First-principles data

When CoAl(110) on TaN(11−20) (ε-TaN structure) is calculated with r²SCAN+rVV10, the work of separation W_sep is 2.51 J/m2, the effective work of adhesion min(W_sep, 2γ_metal) is 2.51 J/m2, the wetting angle θ is 93.4 ° and the separation between the metal and substrate slabs is 1.72 Å. When AlAuTb (#62) is calculated with r²SCAN (remark: 4f levels left out), the computed band gap in the presence of spin-orbit coupling is 0.00 eV. When Mg2O4Pd (#65) is calculated with r²SCAN, the second-order elastic constant C11 is 207 GPa, the second-order elastic constant C12 is 65.2 GPa, the second-order elastic constant C13 is 43.1 GPa, the second-order elastic constant C22 is 242 GPa, the second-order elastic constant C23 is 66.0 GPa and the second-order elastic constant C33 is 330 GPa. We ran r²SCAN on the (100) surface of AsCu3S2Se2 (#42) (CuAsSe2 termination above Cu2S2) and found that its work function Φ is 5.6 eV. We ran HSE06 on Mn5O15Sr6 (#155) and found that its maximum magnitude of the atomic-sphere moment μ(Mn) is 4.16 Bohr magnetons. When CNbV (#160) is calculated with PET-OMAD-S (machine-learned potential), the lowest optical-branch frequency at the BZ center (negative for an imaginary mode) is 224.5 cm⁻¹. We ran r²SCAN with HSE06 band edges on a S vacancy (V_S) in Ag2MgS4Sn (#82) (in the growth that favours it most) (remark: further charges may be stable) and found that its E_form at the VBM (q = +2) is 0.71 eV, its E_form at the VBM (q = +1) is 1.13 eV and its E_form at the VBM (q = 0) is 1.65 eV. When PdSnTe (#61) is calculated with r²SCAN, the atomic volume is 24 Å^3/atom. When tetragonal MgF2(100) covered by bcc Mo(110) is calculated with r²SCAN+rVV10 (remark: this method failed a lab check: work of separation), the work of separation W_sep is 0.884 J/m2. When BaIrZn3 (#221) is calculated with r²SCAN, the E_form is -0.4 eV atom⁻¹. We ran PBEsol on C substituting for B in Pt3B2 (R-3c) (1 in 16) and found that its electronic density of states near the Fermi level (within about 0.4 eV) is 0.169 states/eV per atom. We ran r²SCAN+rVV10 on Br2HSc (#194) and found that its me* (DOS) is 6.5 m0, its effective density of states for electrons at T = 300 K is 4.1e+20 cm^-3, its gap to the next-higher conduction band is 0.10 eV, its effective mass (holes) is 1.1 m0, its valence band DOS mass is 1.5 m0 and its effective density of states in the valence band at 300 K is 4.8e+19 cm^-3. We ran M08-HX on BiGaS6Sb2 (#160) and found that its computed lowest direct bandgap is 3.102 eV. We ran optB86b-vdW on EuLiPSe4 (#40) (remark: in its own antiferromagnetic order) and found that its net magnetization is 0.0 Bohr magnetons per atom. When monoclinic As2Te3(100) covered by tetragonal TiAl(110) is calculated with r²SCAN+rVV10, the shortest interatomic distance across the interface is 2.43 Å and the interface dipole is -0.298 eV. When Au2GaLaSn (#129) is calculated with HSE06, the electronic density of states near the Fermi level (within about 0.2 eV) is 0.298 states/eV per atom.